DFT results

Sc5YN6 [P2/m]
functional: r²SCAN0
unit-cell volume (Z = 1): 142.0 Å³
volume per atom: 11.83 Å³

Zr10AlCd6Sn [P-31m]
functional: r2SCAN
unit-cell volume: 393.0 Å³
number of atoms in the cell: 18

RaV13O18 [P1]
functional: r²SCAN+U
unit-cell volume: 347.8 Å³
number of formula units Z: 1

VTaAl6 [P4/mmm]
functional: PBEsol
unit-cell volume: 120.1 Å³
number of formula units Z: 1

CoCu3 [Pmmn]
functional: r2SCAN
remark: not the ground state; doubtful: the cell isn't fully relaxed
unit-cell volume (8 atoms): 90.94 Å³
volume per atom: 11.37 Å³

MgZrRuRh [P-42m]
functional: PBEsol
unit-cell volume: 252.6 Å³
number of atoms in the cell: 16

Zr3TaSe8 [P2/m]
functional: PBE+D3(BJ)
unit-cell volume: 278.6 Å³
number of formula units Z: 1

Yb2Ni12P7 [P-6]
functional: LDA
unit-cell volume (Z = 1): 242.6 Å³

NiAg2Al5 [Pmm2]
functional: EAM (force field)
remark: doubtful: it relaxed to a cell whose proportions differ from the given one's by over 8%
unit-cell volume: 128.8 Å³
number of formula units Z: 1

LuYTa2O8 [P2]
functional: MACE-MPA-0 (machine-learned potential)
unit-cell volume: 150.7 Å³
number of formula units Z: 1
volume per atom: 12.56 Å³

zinc-blende GaSb [F-43m]
functional: PET-MAD-S 1.6 (machine-learned potential)
unit-cell volume (8 atoms): 231.3 Å³

LaPt5 [P6/mmm]
functional: PW91
unit-cell volume: 114.3 Å³
number of atoms in the cell: 6

TaRuNiAl [P4mm]
functional: MACE-MPA-0 (machine-learned potential)
remark: doubtful: it relaxed to a cell whose proportions differ from the given one's by over 8%
unit-cell volume: 56.33 Å³
number of atoms in the cell: 4
volume per atom: 14.08 Å³

MoGe2 [P6222]
functional: MACE-MPA-0 (machine-learned potential)
unit-cell volume: 138.8 Å³
number of atoms in the cell: 9

Ni6IrPt [P4/mmm]
functional: SevenNet-l3i5 (machine-learned potential)
unit-cell volume: 94.91 Å³
number of atoms in the cell: 8

indium (In) [Im-3m]
functional: CHGNet 0.3.0 (machine-learned potential)
unit-cell volume (2 atoms): 56.27 Å³

UCo4Sn [F-43m]
functional: r2SCAN
unit-cell volume: 350.6 Å³
number of formula units Z: 4

h-tungsten(VI) oxide [P6/mmm]
functional: PET-MAD-S 1.6 (machine-learned potential)
unit-cell volume: 178.9 Å³
number of atoms in the cell: 12

Hf2ZrSe6 [P-31m]
functional: r²SCAN+rVV10
unit-cell volume: 228.2 Å³
number of formula units Z: 1
volume per atom: 25.36 Å³

TaVO5 [P2_1/m]
functional: optB86b-vdW
unit-cell volume: 182.1 Å³
number of atoms in the cell: 14
volume per atom: 13.00 Å³

SrCa2TeO6 [P-1]
functional: r2SCAN
unit-cell volume (Z = 2): 295.6 Å³

RbYS2 [R-3m]
functional: r²SCAN+rVV10
unit-cell volume (hexagonal axes, Z = 3): 323.8 Å³

aluminum nitride (AlN)
functional: PET-OMat-S (machine-learned potential)
unit-cell volume: 42.53 Å³
number of atoms in the cell: 4

MgCuZn [Pm]
functional: vdW-DF2
unit-cell volume (Z = 2): 100.4 Å³
volume per atom: 16.73 Å³